First-principles data

Calculations on monoclinic BaI4Sr in No. 6 with r2SCAN+rVV10 yield a cell volume V of 706.0 Å³, a number of formula units Z of 3 and a volume per atom of 39.22 Å³.
Calculations on orthorhombic Ba2GaN in No. 63 with DFT-r2SCAN yield a volume of the unit cell (Z = 4) of 455.5 Å³.
Calculations on La8Sn5Pb in I-4 with WC yield a unit-cell volume of 918.8 Å³ and a number of formula units Z of 2.
Calculations on GaAl3N4 in P-43m with DFT-r2SCAN yield a unit cell volume of 85.28 Å³ and a number of formula units Z of 1.
With DFT-r2SCAN, we obtain for tetragonal FeGa2Mn in No. 139 a unit cell volume (8 atoms) of 107.6 Å³ and a volume per atom of 13.45 Å³.
With r2SCAN+rVV10, we obtain for trigonal AgMg3Sb3 in No. 156 a volume of the unit cell (Z = 11) of 1958 Å³ and a volume per atom of 25.43 Å³.
With DFT-r2SCAN, we obtain for MgZrAg in P4/nmm a volume of the unit cell of 122.5 Å³ and a number of formula units Z of 2.
Calculations on Al2S3 in R-3c with DFT-PBEsol yield a unit cell volume (hexagonal axes) of 513.9 Å³ and a number of atoms in the cell of 30.
Calculations on orthorhombic Ba5Sb4 in No. 64 with DFT-HSE06 yield a unit cell volume of 1489 Å³ and a number of atoms in the cell of 36.
Calculations on Li2CoF4 in C2/m with PBE+U yield a volume of the unit cell of 168.0 Å³, a number of atoms in the cell of 14 and a volume per atom of 12.00 Å³.
Calculations on CuMoO4 in P-1 with DFT-r2SCAN yield a volume of the unit cell (12 atoms) of 193.0 Å³.
Calculations on monoclinic AgBiGe2Se4 in No. 8 with r2SCAN+D4 yield a unit cell volume of 383.5 Å³ and a number of formula units Z of 2.
With r2SCAN+rVV10, we obtain for SrIn2Ta2O7 in I4/mmm a unit cell volume of 403.2 Å³ and a number of atoms in the cell of 24.
With DFT-PBE, we obtain for orthorhombic Ag2O3Si in No. 63 a unit-cell volume (24 atoms) of 369.8 Å³.
With GAM, we obtain for trigonal Hg7MgSSe7 in No. 156 a unit cell volume (16 atoms) of 505.3 Å³.
Calculations on monoclinic O4Sc2Sr in No. 12 with rVV10 yield a conventional cell volume (28 atoms) of 403.4 Å³.
Calculations on monoclinic ordered Ba0.5Ca0.5Sb2 in No. 6 with PET-OMAD-S (machine-learned potential) yield a volume of the unit cell (6 atoms) of 184.6 Å³ and a volume per atom of 30.77 Å³.
With DFT-PBE, we obtain for hexagonal HfN in No. 187 a volume of the conventional unit cell of 23.92 Å³, a number of atoms in the cell of 2 and a volume per atom of 11.96 Å³.
With EAM (force field), we obtain for tetragonal AlPd2Pt in No. 140 (remark: doubtful) a unit-cell volume of 238.3 Å³ and a number of atoms in the cell of 16.
Calculations on tetragonal Sb3SiZr2 in No. 115 with DFT-r2SCAN yield a cell volume of 133.1 Å³ and a number of atoms in the cell of 6.
Calculations on tetragonal Cu3In4Ti in No. 123 with DFT-PBEsol yield a unit cell volume of 136.4 Å³, a number of atoms in the cell of 8 and a volume per atom of 17.05 Å³.
With DFT-PBEsol, we obtain for tetragonal Ag4Fe11MnNi2Pd2 in No. 107 a volume of the unit cell (Z = 2) of 511.4 Å³.
Calculations on trigonal C6Si2VW3 in No. 156 with DFT-r2SCAN yield a cell volume of 141.0 Å³ and a number of formula units Z of 1.
With r2SCAN+rVV10, we obtain for triclinic AgAu2BiO in No. 1 a unit cell volume of 1484 Å³, a number of formula units Z of 16 and a volume per atom of 18.55 Å³.
Calculations on Sr2LaSbO6 in P21/c with DFT-r2SCAN yield a conventional cell volume of 302.0 Å³ and a number of formula units Z of 2.
With DFT-r2SCAN, we obtain for monoclinic In2Li2O5Zn in No. 8 a unit-cell volume (Z = 2) of 211.6 Å³.
Calculations on orthorhombic AlIn4P4Sb in No. 44 with PET-OMAD-S (machine-learned potential) yield a unit cell volume (20 atoms) of 518.7 Å³ and a volume per atom of 25.94 Å³.
With DFT-PBE, we obtain for Pb2ZrSnO6 in P4/mmm a cell volume V (Z = 1) of 142.6 Å³.
Calculations on Pb3Si5 in Pmm2 with PET-MAD-S 1.6 (machine-learned potential) yield a unit cell volume (8 atoms) of 216.3 Å³.
With r2SCAN+rVV10, we obtain for cubic Br6Cs2Th in No. 225 a cell volume (36 atoms) of 1377 Å³ and a volume per atom of 38.24 Å³.
With DFT-r2SCAN, we obtain for tetragonal Al2CuMn in No. 139 a volume of the conventional unit cell (Z = 2) of 107.5 Å³.
With DFT-r2SCAN, we obtain for NbRuP in Pnma a unit-cell volume of 169.1 Å³, a number of atoms in the cell of 12 and a volume per atom of 14.09 Å³.